DFT results

With DFT (r2SCAN), we obtain for Na5PuO5 (space group C2/m) a hole mass 12° off the c-axis of 25 m_0 and a hole effective mass along the b axis of 35 m_0. With DFT (r2SCAN), we obtain for Rh2TlNa3O6 (space group C2/m, #12) a hole effective mass mh* at 2° from [100] of 2.5 m_0, a hole effective mass along the b axis of 3.0 m_0 and a hole effective mass at 2° from the c* axis of 13 m_0. With DFT (r2SCAN), we obtain for Mo4Sr5Ba7N16 (space group P2_1, #4) a valence-band hole effective mass at an angle of 6° to the reciprocal axis a* of 4.5 m_0, a hole mass 6° off the c-axis of 9.2 m_0 and a hole effective mass along the b axis of 13 m_0. With r2SCAN+rVV10, we obtain for ZnScInTe3 (space group Pnma) an effective mass of holes in the c direction of 0.34 m_0, a hole effective mass along the b axis of 0.48 m_0 and a mh* (∥ a) of 1.0 m_0.